With DFT (r2SCAN), we obtain for the Sr-Au-Sn compound Sr₃Au₃Sn (C2/m) a plasma frequency of 2.81 eV, a rms Fermi velocity of 4.24 ×10⁵ m/s, a resistivity times mean free path of 28.2 ×10⁻¹⁶ Ω m², a lowest plasma frequency of 1.66 eV, a highest plasma frequency of 3.36 eV and a resistivity times mean free path along best axis of 19.1 ×10⁻¹⁶ Ω m².
With DFT (r2SCAN), we obtain for the Nb-Pd-Au compound Nb₂Pd₄Au₃ (C2/m) a plasma frequency of 2.58 eV, a rms Fermi velocity of 3.50 ×10⁵ m/s, a resistivity times mean free path of 27.8 ×10⁻¹⁶ Ω m², a lowest plasma frequency of 2.12 eV, a highest plasma frequency of 3.04 eV and a resistivity times mean free path along best axis of 20.2 ×10⁻¹⁶ Ω m².
Calculations on the La-Y-Pt compound La₃YPt₄ (P1̄) with DFT (r2SCAN) yield a plasma frequency of 3.75 eV, a rms Fermi velocity of 4.33 ×10⁵ m/s, a resistivity times mean free path of 16.4 ×10⁻¹⁶ Ω m², a lowest plasma frequency of 3.29 eV, a highest plasma frequency of 4.19 eV and a resistivity times mean free path along best axis of 13.3 ×10⁻¹⁶ Ω m².
With DFT (r2SCAN), we obtain for BaSrBiO₄ (barium strontium bismuth oxide) (I4mm) a plasma frequency of 2.86 eV, a rms Fermi velocity of 7.32 ×10⁵ m/s, a resistivity times mean free path of 43.9 ×10⁻¹⁶ Ω m², a lowest plasma frequency of 0.14 eV, a highest plasma frequency of 3.50 eV and a resistivity times mean free path along best axis of 29.3 ×10⁻¹⁶ Ω m².
Calculations on ordered Mg₀.₂Zn₀.₈Au (P4/mmm) with DFT (r2SCAN) yield a plasma frequency of 8.37 eV, a rms Fermi velocity of 13.7 ×10⁵ m/s, a resistivity times mean free path of 9.86 ×10⁻¹⁶ Ω m², a lowest plasma frequency of 7.43 eV, a highest plasma frequency of 8.81 eV and a resistivity times mean free path along best axis of 8.96 ×10⁻¹⁶ Ω m².
With DFT (r2SCAN), we obtain for HfFeCoSn (F-43m) a plasma frequency of 3.49 eV, a rms Fermi velocity of 4.78 ×10⁵ m/s and a resistivity times mean free path of 20.3 ×10⁻¹⁶ Ω m².
Calculations on Ba₂Mo₂N₅ (barium molybdenum nitride) (C2/m) with DFT (r2SCAN) yield a plasma frequency of 1.64 eV, a rms Fermi velocity of 3.91 ×10⁵ m/s, a resistivity times mean free path of 71.8 ×10⁻¹⁶ Ω m², a lowest plasma frequency of 0.18 eV, a highest plasma frequency of 2.77 eV and a resistivity times mean free path along best axis of 25.1 ×10⁻¹⁶ Ω m².
With r2SCAN+rVV10, we obtain for Ba₂Pd₆BiSb (barium palladium bismuth antimonide) (C2/m) a plasma frequency of 2.77 eV, a rms Fermi velocity of 4.11 ×10⁵ m/s, a resistivity times mean free path of 29.2 ×10⁻¹⁶ Ω m², a lowest plasma frequency of 2.59 eV, a highest plasma frequency of 2.97 eV and a resistivity times mean free path along best axis of 27.6 ×10⁻¹⁶ Ω m².
With r2SCAN+rVV10, we obtain for Tl6PaCl12 (R-3) a plasma frequency of 0.62 eV, a rms Fermi velocity of 0.87 ×10⁵ m/s, a resistivity times mean free path of 120 ×10⁻¹⁶ Ω m², a lowest plasma frequency of 0.20 eV, a highest plasma frequency of 0.74 eV and a resistivity times mean free path along best axis of 84.3 ×10⁻¹⁶ Ω m².
With DFT (r2SCAN), we obtain for Ti5CrSb2 (I4/mcm) a plasma frequency of 2.21 eV, a rms Fermi velocity of 2.10 ×10⁵ m/s, a resistivity times mean free path of 23.8 ×10⁻¹⁶ Ω m², a lowest plasma frequency of 1.75 eV, a highest plasma frequency of 2.92 eV and a resistivity times mean free path along best axis of 13.9 ×10⁻¹⁶ Ω m².
Calculations on the La-Mg-Ir-Pd compound La₂Mg₄IrPd (Amm2) with DFT (r2SCAN) yield a plasma frequency of 3.05 eV, a rms Fermi velocity of 3.73 ×10⁵ m/s, a resistivity times mean free path of 21.3 ×10⁻¹⁶ Ω m², a lowest plasma frequency of 2.21 eV, a highest plasma frequency of 3.71 eV and a resistivity times mean free path along best axis of 15.4 ×10⁻¹⁶ Ω m².
Calculations on SrScZrPt2 (I-4m2) with DFT (r2SCAN) yield a plasma frequency of 2.81 eV, a rms Fermi velocity of 2.67 ×10⁵ m/s, a resistivity times mean free path of 19.3 ×10⁻¹⁶ Ω m², a lowest plasma frequency of 2.75 eV, a highest plasma frequency of 2.94 eV and a resistivity times mean free path along best axis of 17.1 ×10⁻¹⁶ Ω m².
Calculations on the Sc-Mg-Ga compound ScMg₂Ga (P4/mmm) with DFT (r2SCAN) yield a plasma frequency of 4.98 eV, a rms Fermi velocity of 6.39 ×10⁵ m/s, a resistivity times mean free path of 13.6 ×10⁻¹⁶ Ω m², a lowest plasma frequency of 4.33 eV, a highest plasma frequency of 5.28 eV and a resistivity times mean free path along best axis of 12.2 ×10⁻¹⁶ Ω m².
With DFT (r2SCAN), we obtain for the Ba-Ag-Zn-Sn compound Ba₂Ag₃ZnSn₄ (P4̄m2) a plasma frequency of 4.50 eV, a rms Fermi velocity of 7.16 ×10⁵ m/s, a resistivity times mean free path of 18.2 ×10⁻¹⁶ Ω m², a lowest plasma frequency of 2.99 eV, a highest plasma frequency of 5.09 eV and a resistivity times mean free path along best axis of 14.4 ×10⁻¹⁶ Ω m².
With r2SCAN+rVV10, we obtain for Y4Bi2AsP (P2/m) a plasma frequency of 2.35 eV, a rms Fermi velocity of 6.37 ×10⁵ m/s, a resistivity times mean free path of 58.3 ×10⁻¹⁶ Ω m², a lowest plasma frequency of 2.16 eV, a highest plasma frequency of 2.50 eV and a resistivity times mean free path along best axis of 52.2 ×10⁻¹⁶ Ω m².
With DFT (r2SCAN), we obtain for the Mn-Rh-Ir compound Mn₂Rh₉Ir (P4/mmm) a plasma frequency of 4.48 eV, a rms Fermi velocity of 3.20 ×10⁵ m/s, a resistivity times mean free path of 8.49 ×10⁻¹⁶ Ω m², a lowest plasma frequency of 3.35 eV, a highest plasma frequency of 4.95 eV and a resistivity times mean free path along best axis of 7.01 ×10⁻¹⁶ Ω m².